monoclinic In₅N₃As₂ (space group C2) | PBEsol | unit-cell volume (Z = 2): 392.2 Å³
monoclinic Sc₇AlN₈ (space group C2/m) | MACE-MPA-0 (machine-learned potential) | unit-cell volume: 356.9 Å³ | number of formula units Z: 2
orthorhombic Ta₅Nb (space group Cmmm) | rev-vdW-DF2 | unit-cell volume: 215.4 Å³ | number of atoms in the cell: 12
monoclinic Li₂MnOF₃ (space group C2/m) | PBE+U | unit-cell volume: 299.9 Å³ | number of formula units Z: 4 | volume per atom: 10.71 Å³